Simulation summary

Task: estimate the DFT (r2SCAN) result for cobalt hydrogencyanamide in Pnnm, no. 58.
Answer: electric field gradient (EFG) V<sub>zz</sub> at hydrogen nuclei 3.51 ×10²¹ V/m², H quadrupolar asymmetry parameter η<sub>Q</sub> 0.09, abs(C<sub>Q</sub>) for H 0.243 MHz and highest H NQR frequency 0.188 MHz